{"formula": "MgC2", "sg": "P42/mnm", "case": "-0.8% biaxial strain in the (110) plane", "xc": "r2SCAN", "a [Å]": 3.925, "lattice parameter c [Å]": 4.895, "density ρ [g/cm^3]": 2.129, "average nearest-neighbor distance [Å]": 1.547, "minimum distance from C to its nearest neighbors [Å]": 1.243, "longest C bond length in the first coordination shell [Å]": 1.245, "lab value": "unstrained MgC2 (tetragonal, P42/mnm): a = 3.92, c = 5.02 Å, density = 2.1 g/cm³"}
{"formula": "ordered Al0.75In0.25N", "sg": "Pm-3m", "xc": "PBEsol", "calculated lowest direct bandgap [eV]": 3.242}
{"formula": "kieserite (MgSO4·H2O)", "case": "T = 300 K", "xc": "r2SCAN", "phonon frequency below which 50% of the heat is carried for a grain size of 100 nm [cm-1]": 91, "phonon frequency below which 90% of the heat is carried for a grain size of 100 nm [cm-1]": 232}
{"formula": "Pt12 Sc1 Y3", "sg": "P4/mmm", "xc": "r2SCAN", "reflectance at a wavelength of 450 nm [%]": 66, "reflectance at a wavelength of 550 nm [%]": 60, "reflectance at a wavelength of 633 nm [%]": 51, "reflectance at a wavelength of 650 nm [%]": 50}
{"formula": "Cd1 Cu2 S3 Si1 Te1", "sg": "Cm", "case": "hole carriers", "xc": "r²SCAN with spin–orbit coupling", "remark": "The undoped crystal's own electrons and holes change the coefficient by 10 μV/K or more up to 10¹⁸ per cm³ at 900 K, and the second set's often at heavier doping and lower temperature too. Those values hang on the gap, and on giving electrons and holes the same relaxation time. r2SCAN usually makes a gap too narrow. HSE06 gives these bands a gap of 1.70 eV", "highest power factor normalised by the relaxation time at 300 K [×10¹⁰ W/(m K² s)]": 17, "highest power factor normalised by the relaxation time at 600 K [×10¹⁰ W/(m K² s)]": 40, "highest power factor normalised by the relaxation time at 900 K [×10¹⁰ W/(m K² s)]": 58}
{"formula": "magnesium diboride (10-10) (P6/mmm)/rubidium iodate (11-20) (R3m), lattice match 2", "xc": "r²SCAN+rVV10 with HSE06 band edges", "remark": "this method failed a lab check: a barrier's change between two metals on one substrate", "n-type Schottky barrier [eV]": 1.90, "p-type Schottky barrier [eV]": 1.69}
{"formula": "Al2 Ni1 Pt1 Ti2", "sg": "P-6m2", "xc": "SevenNet-l3i5 (machine-learned potential)", "V/N [Å3/atom]": 14.9}
{"formula": "amorphous Co56Zr17B15Fe12", "xc": "r2SCAN", "remark": "a learned potential made the glass; this method failed its lab check", "lattice component of the thermal conductivity at 300 K [W/(m·K)]": 0.75}
{"formula": "ZnNiPdF6", "sg": "P-31c", "case": "(10-10) surface, ending in half a plane of Pd2F4 over ZnNiF4", "xc": "r²SCAN+U", "atom-projected moment m of the Pd atoms closest to the surface [μB]": 0.01, "atom-projected moment m of the Ni atoms closest to the surface [μB]": 1.69}
{"formula": "amorphous Si87Ge13 oxide", "xc": "r²SCAN+rVV10", "remark": "a learned potential made the glass; the cells have voids", "ε_∞": 2.19, "static dielectric constant ε_0": 4.02}
{"formula": "V2 W1", "sg": "Fd-3m", "xc": "r2SCAN", "real permittivity ε′ at 633 nm": 17, "imaginary part of the dielectric constant at a wavelength of 633 nm": 36}
{"formula": "PtAg3", "sg": "Pm-3m", "case": "at 4 GPa", "xc": "r2SCAN", "softest optical mode frequency at q = 0 (negative if unstable) [cm-1]": 117.8}
{"formula": "Ba2 Ge1 S2 Te2", "sg": "P2_1/m", "xc": "r²SCAN+rVV10", "avg. on-site spring constant k of Ba [N/m]": 60, "avg. on-site spring constant k of Ge [N/m]": 217, "avg. on-site spring constant k of Te [N/m]": 73, "avg. on-site spring constant k of S [N/m]": 115}
{"formula": "Ni6 Sc5 Ti1", "sg": "Immm", "xc": "r2SCAN", "wavelength at the reflectance minimum [nm]": 530, "minimum reflectance of the dip [%]": 34}
{"formula": "Ag2 Cu1 Mg1", "sg": "I4/mmm", "case": "under biaxial strain of +2.4% in the (110) plane", "xc": "r²SCAN+SOC", "mean density of states in a window of roughly ±0.2 eV centred on E_F [states/eV per atom]": 0.287, "mean Fermi speed [10⁵ m/s]": 12.59, "half-trace of the in-plane stress tensor (compression negative) [GPa]": 3.515}
{"formula": "Ge1 Sc4 Te4", "sg": "C2/m", "case": "n-type conduction", "xc": "r²SCAN with spin–orbit coupling", "remark": "The undoped crystal's own electrons and holes change the coefficient by 10 μV/K or more up to 10²⁰ per cm³ at 300 K, up to 10²¹ at 600 K and up to 10²¹ at 900 K, and the second set's often at heavier doping and lower temperature too. Those values hang on the overlap, and on giving electrons and holes the same relaxation time. r2SCAN can close a real gap. HSE06 gives these bands no gap", "thermoelectric power (TEP) at 300 K with doping of 1e+18 per cubic centimetre [uV/K]": -21, "thermoelectric power (TEP) at 300 K with doping of 1e+19 per cubic centimetre [uV/K]": -21, "thermoelectric power (TEP) at 300 K with doping of 1e+20 per cubic centimetre [uV/K]": -22, "thermoelectric power (TEP) at 300 K with doping of 1e+21 per cubic centimetre [uV/K]": -19}
{"formula": "La6P3TeS2", "sg": "C2/m", "xc": "r²SCAN+rVV10", "average partial charge on lanthanum by Bader partitioning [e]": 1.64, "average partial charge on phosphorus by Bader partitioning [e]": -1.84, "average partial charge on tellurium by Bader partitioning [e]": -1.33, "average partial charge on sulfur by Bader partitioning [e]": -1.48}
{"formula": "Ca4 F1 O12 P3 Sr1", "sg": "P6_3", "xc": "HSE06", "calculated min. direct gap [eV]": 7.51, "calculated band-gap energy (incl. SOC) [eV]": 7.48}
{"formula": "C16H15NO2", "sg": "P1", "xc": "r²SCAN+rVV10", "average Bader volume of C [Å3]": 10.3, "average Bader volume of H [Å3]": 6.3, "average Bader volume of O [Å3]": 18.8, "average Bader volume of N [Å3]": 13.6}
{"formula": "CaInCl3", "sg": "Cmcm", "xc": "HSE06", "calculated electronic band gap [eV]": 4.23}
{"formula": "Ag4 Al1 Ba2 Ga3", "sg": "P-4m2", "xc": "r2SCAN", "unscreened free-carrier plasma energy ħω_p [eV]": 4.29, "lowest of the three principal unscreened plasma energies [eV]": 2.79, "energy of the lowest-lying plasmon [eV]": 9.76, "−ε_1/ε_2 at 633 nm": 0.86, "opaque-surface solar absorptance α_sol [%]": 32, "luminous transmittance T_lum for a 10 nm thin film [%]": 34}
{"formula": "Co4 Fe1(121) surface", "sg": "I4/m", "xc": "r2SCAN", "vacuum work function [eV]": 4.87}
{"formula": "C1 Mo1 V1(01-11) surface", "sg": "P3m1", "xc": "the study of adsorption in HSE06 (starting from r²SCAN's structures)", "E_ads(H) from HSE06 [eV]": -1.22, "E_ads(N) from HSE06 [eV]": -1.84, "E_ads(H) − E_ads(N) (HSE06) [eV]": 0.62}
{"formula": "P1 Rh1 Ti1", "sg": "F-43m", "xc": "PBEsol", "softest optical mode frequency at q = 0 (negative if unstable) [cm-1]": 281.3, "average electronic part of the relative permittivity": 17.51, "directionally averaged lattice thermal conductivity κ_L at 300 K [W/(m·K)]": 34.81, "κ_l,avg (300 K, no isotope scattering) [W/(m·K)]": 35.56, "direction-averaged n(0)": 4.185, "optical birefringence (extraordinary minus ordinary)": 0.000}